Task: estimate the r2SCAN result for C₂HfSi (space group R3m).
Answer: cell volume (hexagonal axes, 12 atoms) 157.3 Å³

Q: What does HISS give for As₃Mg₂PPbSn (space group P1)?
A: The conventional cell volume is 217.8 Å³ and the number of atoms in the cell is 8.

Q: What does PET-OMat-S (machine-learned potential) give for As₄Os (space group C222₁)?
A: The volume of the unit cell (20 atoms) is 393.5 Å³ and the volume per atom is 19.67 Å³.

Task: estimate the SevenNet-l3i5 (machine-learned potential) result for Al₂BaHfO₆ (space group Imm2).
Answer: unit cell volume 224.3 Å³, number of atoms in the cell 20 and volume per atom 11.21 Å³

Q: What does PBE give for cubic Ba₂BiO₆Sb?
A: The conventional cell volume is 649.2 Å³, the number of formula units Z is 4 and the volume per atom is 16.23 Å³.

Q: What does HSE06 give for jeppeite (K2Ti6O13) (space group C2/m)?
A: The unit cell volume is 530.0 Å³ and the number of atoms in the cell is 42.

Task: estimate the r2SCAN result for Ca₃MgO₄ (space group R3̄m).
Answer: unit cell volume (hexagonal axes) 303.1 Å³ and number of atoms in the cell 24

Q: What does PET-OMAD-S (machine-learned potential) give for TiSi5C6 (space group R3)?
A: The volume of the unit cell (hexagonal axes) is 388.2 Å³, the number of atoms in the cell is 36 and the volume per atom is 10.78 Å³.

Q: What does r2SCAN give for CuLi₆N₃Ni₂ (space group R3̄)?
A: The unit-cell volume (hexagonal axes, 36 atoms) is 382.0 Å³.

Task: estimate the r2SCAN result for aluminium sulfide (Al₂S₃) (space group C2/m).
Answer: conventional cell volume (Z = 4) 375.7 Å³ and volume per atom 18.79 Å³

Q: What does r2SCAN give for LiO₈Sb₃ (space group C2/m)?
A: The volume of the conventional unit cell (Z = 2) is 314.4 Å³ and the volume per atom is 13.10 Å³.

Q: What does SevenNet-0 (machine-learned potential) give for AsN₃O₂Si₄ (space group P1)?
A: The volume of the unit cell (Z = 1) is 138.6 Å³ and the volume per atom is 13.86 Å³.

Q: What does r2SCAN+U give for Br₃CCe₄I₂ (space group C2/m)?
A: The cell volume V (20 atoms) is 639.0 Å³ and the volume per atom is 31.95 Å³.

Q: What does r2SCAN give for As₂SSc₆ (space group C2/m)?
A: The unit cell volume (18 atoms) is 365.8 Å³.

Q: What does PBEsol give for AgAl₃In (space group I4mm)?
A: The unit cell volume is 193.0 Å³ and the number of atoms in the cell is 10.

Q: What does GFN1-xTB (tight binding) give for Mo3S2Se4 (space group Cm) (remark: doubtful: it relaxed to a cell whose proportions differ from the given one's by over 8%)?
A: The cell volume (18 atoms) is 345.3 Å³ and the volume per atom is 19.18 Å³.